vacancy-ordered double perovskite potassium hexabromopalladate was studied in r2SCAN+rVV10, where its mean Bader atomic volume of potassium equals 22.1 Å³, its mean Bader atomic volume of palladium equals 14.0 Å³ and its mean Bader atomic volume of bromine equals 34.3 Å³. Within r2SCAN, trigonal cadmium metaarsenate (P-31m) is found to have a mean Bader atomic volume of cadmium of 14.3 Å³, a mean Bader atomic volume of arsenic of 5.8 Å³ and a mean Bader atomic volume of oxygen of 12.3 Å³. Within r2SCAN+rVV10, Ba3WP4 (Pbca) is found to have a mean Bader atomic volume of barium of 29.7 Å³, a mean Bader atomic volume of tungsten of 17.8 Å³ and a mean Bader atomic volume of phosphorus of 37.0 Å³. Within r2SCAN, monoclinic SnZrSi2O7 (C2) is found to have a mean Bader atomic volume of zirconium of 10.4 Å³, a mean Bader atomic volume of tin of 19.2 Å³, a mean Bader atomic volume of silicon of 2.8 Å³ and a mean Bader atomic volume of oxygen of 15.0 Å³. Within r2SCAN, La4PtIn12 (Im-3m) is found to have a mean Bader atomic volume of lanthanum of 24.3 Å³, a mean Bader atomic volume of platinum of 26.5 Å³ and a mean Bader atomic volume of indium of 26.5 Å³. Within r2SCAN+rVV10, Sr2PbCdCl8 (P2/m) is found to have a mean Bader atomic volume of strontium of 18.8 Å³, a mean Bader atomic volume of lead of 24.7 Å³, a mean Bader atomic volume of cadmium of 16.2 Å³ and a mean Bader atomic volume of chlorine of 34.1 Å³. SrCaGaAl (Amm2) was studied in r2SCAN, where its mean Bader atomic volume of strontium equals 22.9 Å³, its mean Bader atomic volume of calcium equals 17.8 Å³, its mean Bader atomic volume of gallium equals 43.5 Å³ and its mean Bader atomic volume of aluminum equals 36.2 Å³. Within r2SCAN, Cu5In2S7 (C2) is found to have a mean Bader atomic volume of copper of 13.3 Å³, a mean Bader atomic volume of indium of 18.4 Å³ and a mean Bader atomic volume of sulfur of 24.1 Å³. rhombohedral potassium thulium neptunium sulfide (K3Tm3NpS8) (R-3m) was studied in r2SCAN+rVV10, where its mean Bader atomic volume of potassium equals 21.2 Å³, its mean Bader atomic volume of thulium equals 14.4 Å³, its mean Bader atomic volume of neptunium equals 18.9 Å³ and its mean Bader atomic volume of sulfur equals 32.9 Å³. Hg2P2Se6 (C2/c) was studied in r2SCAN+rVV10, where its mean Bader atomic volume of mercury equals 23.7 Å³, its mean Bader atomic volume of phosphorus equals 15.0 Å³ and its mean Bader atomic volume of selenium equals 29.5 Å³. orthorhombic cesium silver chloride (CsAgCl2) (Cmcm) was studied in r2SCAN+rVV10, where its mean Bader atomic volume of cesium equals 36.0 Å³, its mean Bader atomic volume of silver equals 21.4 Å³ and its mean Bader atomic volume of chlorine equals 29.2 Å³. Within r2SCAN+rVV10, rhombohedral rubidium neptunium zirconium sulfide (Rb3Np3ZrS8) (R-3m) is found to have a mean Bader atomic volume of rubidium of 28.0 Å³, a mean Bader atomic volume of neptunium of 21.2 Å³, a mean Bader atomic volume of zirconium of 13.0 Å³ and a mean Bader atomic volume of sulfur of 32.5 Å³. orthorhombic intermetallic TaFeAl (Imma) was studied in r2SCAN, where its mean Bader atomic volume of tantalum equals 16.9 Å³, its mean Bader atomic volume of iron equals 17.6 Å³ and its mean Bader atomic volume of aluminum equals 8.4 Å³. tetragonal Bi2NdO4I (P4/mmm) was studied in r2SCAN, where its mean Bader atomic volume of neodymium equals 15.9 Å³, its mean Bader atomic volume of bismuth equals 20.8 Å³, its mean Bader atomic volume of oxygen equals 13.9 Å³ and its mean Bader atomic volume of iodine equals 41.0 Å³. Within r2SCAN, tetragonal intermetallic SrCu2Zn2 (I4/mmm) is found to have a mean Bader atomic volume of strontium of 18.6 Å³, a mean Bader atomic volume of copper of 19.4 Å³ and a mean Bader atomic volume of zinc of 17.9 Å³. tetragonal intermetallic VPt7 (I4/mmm) was studied in r2SCAN, where its mean Bader atomic volume of vanadium equals 8.9 Å³ and its mean Bader atomic volume of platinum equals 15.9 Å³. monoclinic intermetallic PtCu6Au3 (P21/m) was studied in r2SCAN, where its mean Bader atomic volume of platinum equals 17.3 Å³, its mean Bader atomic volume of copper equals 11.0 Å³ and its mean Bader atomic volume of gold equals 18.0 Å³. Cs2ZrF6 (P-3m1) was studied in r2SCAN, where its mean Bader atomic volume of cesium equals 33.9 Å³, its mean Bader atomic volume of zirconium equals 9.8 Å³ and its mean Bader atomic volume of fluorine equals 16.5 Å³. Within r2SCAN, Ta2Ru3Ga (Cmmm) is found to have a mean Bader atomic volume of tantalum of 12.8 Å³, a mean Bader atomic volume of ruthenium of 17.4 Å³ and a mean Bader atomic volume of gallium of 12.1 Å³. monoclinic intermetallic Zr5Co4 (C2/m) was studied in r2SCAN, where its mean Bader atomic volume of zirconium equals 15.6 Å³ and its mean Bader atomic volume of cobalt equals 18.9 Å³. monoclinic AuCuTeSe3 (P21/m) was studied in r2SCAN, where its mean Bader atomic volume of copper equals 15.5 Å³, its mean Bader atomic volume of gold equals 23.1 Å³, its mean Bader atomic volume of tellurium equals 30.3 Å³ and its mean Bader atomic volume of selenium equals 26.0 Å³. Within r2SCAN, monoclinic intermetallic LaYNi (P21/m) is found to have a mean Bader atomic volume of lanthanum of 31.8 Å³, a mean Bader atomic volume of yttrium of 23.5 Å³ and a mean Bader atomic volume of nickel of 25.4 Å³. triclinic CsPdS2O8 (P-1) was studied in r2SCAN, where its mean Bader atomic volume of cesium equals 34.6 Å³, its mean Bader atomic volume of palladium equals 18.4 Å³, its mean Bader atomic volume of sulfur equals 3.7 Å³ and its mean Bader atomic volume of oxygen equals 16.2 Å³. triclinic Ba4Al3TiO20P4F4 (P-1) was studied in r2SCAN, where its mean Bader atomic volume of barium equals 23.0 Å³, its mean Bader atomic volume of aluminum equals 3.1 Å³, its mean Bader atomic volume of titanium equals 6.8 Å³, its mean Bader atomic volume of phosphorus equals 2.7 Å³, its mean Bader atomic volume of oxygen equals 14.0 Å³ and its mean Bader atomic volume of fluorine equals 13.2 Å³.